Calculated properties

r2SCAN+rVV10 and r2SCAN gives InAl2As3 (Cc) (remark: signs depend on the cell's orientation) a piezoelectric matrix element d11 (strain-charge form) of 0.1 pC/N, a piezoelectric matrix element d12 (strain-charge form) of -0.2 pC/N, a piezoelectric matrix element d13 (strain-charge form) of 0.1 pC/N, a piezoelectric matrix element d15 (strain-charge form) of 0.3 pC/N, a piezoelectric matrix element d24 (strain-charge form) of 0.1 pC/N and a piezoelectric matrix element d26 (strain-charge form) of -0.4 pC/N. r²SCAN gives PdNi8 (I4/mmm) a theoretical Eg of 0.00 eV. r²SCAN gives KMnTc2O8 (P-3m1) a hyperbolic bandwidth of 0.00 eV and a mean imaginary part of the interband dielectric function from 800 to 2500 nm of 0.52. r²SCAN gives CsMgRhF6 (Imma) an E_hull of 0.0 meV/atom, a cohesive energy Ec of 4.29 eV atom⁻¹ and a ρ of 4.46 g/cm3. r²SCAN predicts that La6CuAl (I4/mmm) has a mean atoms-in-molecules (AIM) charge on La of 0.44 e, a mean atoms-in-molecules (AIM) charge on Cu of -1.22 e and a mean atoms-in-molecules (AIM) charge on Al of -1.44 e. r²SCAN gives Hf3NbRu4 (Pmmm) an incompressibility of 218 GPa. r²SCAN predicts that a (010)-oriented surface of Y5TiN6 (C2/m) (t_film = 5.0 Å) has a work function of 2.32 eV. r²SCAN predicts that LiBa3Nb2O5(BO3)2F (Amm2) has a theoretical Eg of 2.76 eV. r2SCAN+rVV10 predicts that CuNiTe2 (P-4m2) has an imaginary part of the dielectric constant due to interband transitions at 0.5 eV of 43, an imaginary part of the dielectric constant due to interband transitions at 0.75 eV of 29, an imaginary part of the dielectric constant due to interband transitions at 1 eV of 25, an imaginary part of the dielectric constant due to interband transitions at 1.25 eV of 16, an imaginary part of the dielectric constant due to interband transitions at 1.5 eV of 11 and an imaginary part of the dielectric constant due to interband transitions at 2 eV of 4.9. PET-OMat-S (machine-learned potential) gives TaVNi4 (Pmmn) a mean atomic volume of 12.4 A^3/atom. r2SCAN shifted to the HSE06 gap predicts that KTl2NpF8 (I-4m2) has a theoretical energy difference ΔE (absorption onset minus band gap) of 0.05 eV, a lowest photon energy with direct absorption coefficient α_dir ≥ 10 μm⁻¹ of 2.95 eV, an α_direct at λ = 589 nm of 5.8 per μm and a maximum theoretical PV efficiency for a 0.5-micrometer-thick absorber (direct absorption only) of 20.7 %. r2SCAN+rVV10 gives Gd2SnI2 (P-3m1) a magnetic moment per atom of 0.00 μ_B/atom. r2SCAN+U+rVV10 predicts that MoSeCl3 (C2/c) has a Curie-Weiss temperature θCW of -1000 K. r²SCAN predicts that CaRhRuO6 (P-31c) has a ratio of bulk to shear moduli (K/G) of 2.42, a vl of 5.81 km/s, a transverse wave speed cT of 3.00 km/s, an average sound velocity of 3.36 km/s, a θD of 430 K and a κL,min of 1.2 W/mK. GGA-PBEsol predicts that TaRh (P4/nmm) has an incompressibility of 235 GPa. PBE0 gives a vacancy–magnesium defect pair (VB–MgB) in h-boron nitride (remark: Mg_B–v_B(-2) may not be converged; Mg_B–v_B can rearrange into a lower defect; v_B can rearrange into a lower defect) a pairing energy (energy released on pairing) for Mg_B (q = -1) + Va_B (q = -1) → (Mg_B–Va_B) (q = -2) of 1.88 eV. r²SCAN gives ScPdPtIn (F-43m) a formation energy from the elements of -0.98 eV atom⁻¹. r²SCAN gives CsMg(NH)(NH2) (Pnma) an E_hull of 0.0 meV/atom, a cohesive energy Ec of 3.28 eV atom⁻¹ and a ρ of 3.21 g/cm3. r2SCAN+rVV10 predicts that KNaAl2Sb8 (Pmn21) (temperature: 300) has a κL,c(300 K) from DFT (r2SCAN) + phonon BTE of 0.49 W/mK. B3LYP gives platinum diselenide (PtSe2) (P-3m1) (at the r2SCAN geometry) (remark: it relaxed far from the starting structure) a theoretical Eg of 1.23 eV. In experiments on PtSe2 (1T, P-3m1), the band gap is 0.62 eV (film, bilayer, scanning tunneling spectroscopy). PBEsol+DMFT gives FeNiAu2 (P4mm) a maximum dynamically screened moment of a d shell in the paramagnetic state of 2.537 μ_B and a largest equal-time local magnetic moment of any d shell of 2.741 μ_B. GGA-PBEsol gives BaSrTiSe4 (P21/m) an incompressibility of 32 GPa. GGA-PBEsol predicts that Ta substituting for In in CuAu-ordered CuInS2 (P-4m2) (1 in 8) has a substitution energy E_sub of 0.95 eV. r²SCAN predicts that CaCo2SiP (Fmm2) has a mean atomic volume of 14.2 A^3/atom.